DFT results

formula, space group, functional, result
Ca3In8, C2/m, r2SCAN, states at the Fermi level per eV per atom of its element (Ca 3d) 0.43; states at the Fermi level per eV per atom of its element (In 5s) 0.085; states at the Fermi level per eV per atom of its element (In 5p) 0.32
Sr2MgAu3Ga4, P-4m2, r2SCAN, states at the Fermi level per eV per atom of its element (Sr 4d) 0.52; states at the Fermi level per eV per atom of its element (Au 5d) 0.11; states at the Fermi level per eV per atom of its element (Ga 4s) 0.055; states at the Fermi level per eV per atom of its element (Ga 4p) 0.65
Ti2NbNi, P4/mmm, r2SCAN, states at the Fermi level per eV per atom of its element (Ti 3d) 1.17; states at the Fermi level per eV per atom of its element (Nb 4d) 0.98; states at the Fermi level per eV per atom of its element (Ni 3d) 0.47
Ag3Al, R3, r2SCAN, states at the Fermi level per eV per atom of its element (Ag 4d) 0.026; states at the Fermi level per eV per atom of its element (Al 3p) 0.22
Y6Au2C, P21/c, r2SCAN, states at the Fermi level per eV per atom of its element (Y 4d) 1.30; states at the Fermi level per eV per atom of its element (Au 5d) 0.082; states at the Fermi level per eV per atom of its element (C 2p) 0.22
BaSrAuAl, R3m, r2SCAN+rVV10, states at the Fermi level per eV per atom of its element (Ba 5d) 0.87; states at the Fermi level per eV per atom of its element (Sr 4d) 0.63; states at the Fermi level per eV per atom of its element (Au 5d) 0.076; states at the Fermi level per eV per atom of its element (Al 3p) 0.85
La3Se2S, P-3m1, r2SCAN+rVV10, states at the Fermi level per eV per atom of its element (La 5d) 0.85; states at the Fermi level per eV per atom of its element (La 4f) 0.22; states at the Fermi level per eV per atom of its element (Se 4p) 0.069; states at the Fermi level per eV per atom of its element (S 3p) 0.062
AgCuHgGeSe4, I-4, r2SCAN+rVV10, states at the Fermi level per eV per atom of its element (Ag 4d) 0.003; states at the Fermi level per eV per atom of its element (Cu 3d) 0.010; states at the Fermi level per eV per atom of its element (Hg 5d) 0.001; states at the Fermi level per eV per atom of its element (Ge 4s) 0.00; states at the Fermi level per eV per atom of its element (Ge 4p) 0.00; states at the Fermi level per eV per atom of its element (Se 4p) 0.006
Pd2Au2In, C2/m, r2SCAN, states at the Fermi level per eV per atom of its element (Pd 4d) 0.31; states at the Fermi level per eV per atom of its element (Au 5d) 0.10; states at the Fermi level per eV per atom of its element (In 5s) 0.12; states at the Fermi level per eV per atom of its element (In 5p) 0.39
Ag5PdSe5, C2/m, r2SCAN, states at the Fermi level per eV per atom of its element (Ag 4d) 0.14; states at the Fermi level per eV per atom of its element (Pd 4d) 0.30; states at the Fermi level per eV per atom of its element (Se 4p) 0.51
SrCu4Au8, I4/mmm, r2SCAN, states at the Fermi level per eV per atom of its element (Sr 4d) 0.25; states at the Fermi level per eV per atom of its element (Cu 3d) 0.097; states at the Fermi level per eV per atom of its element (Au 5d) 0.065
Sc5Rh2PdIn2, P4/mbm, r2SCAN, states at the Fermi level per eV per atom of its element (Sc 3d) 0.74; states at the Fermi level per eV per atom of its element (Rh 4d) 0.24; states at the Fermi level per eV per atom of its element (Pd 4d) 0.088; states at the Fermi level per eV per atom of its element (In 5s) 0.057; states at the Fermi level per eV per atom of its element (In 5p) 0.32
Ti5Mn4Rh, P4/mmm, r2SCAN, states at the Fermi level per eV per atom of its element (Ti 3d) 0.44; states at the Fermi level per eV per atom of its element (Mn 3d) 0.83; states at the Fermi level per eV per atom of its element (Rh 4d) 0.15
Y2In3SnTe6, C2/m, r2SCAN+rVV10, states at the Fermi level per eV per atom of its element (Te 5p) 0.24
ScZr2As3, C2/m, r2SCAN, states at the Fermi level per eV per atom of its element (Sc 3d) 0.41; states at the Fermi level per eV per atom of its element (Zr 4d) 0.67; states at the Fermi level per eV per atom of its element (As 4s) 0.003; states at the Fermi level per eV per atom of its element (As 4p) 0.078
Pd2BiSb, Pbcm, r2SCAN, states at the Fermi level per eV per atom of its element (Pd 4d) 0.25; states at the Fermi level per eV per atom of its element (Bi 6s) 0.068; states at the Fermi level per eV per atom of its element (Bi 6p) 0.45; states at the Fermi level per eV per atom of its element (Sb 5s) 0.086; states at the Fermi level per eV per atom of its element (Sb 5p) 0.51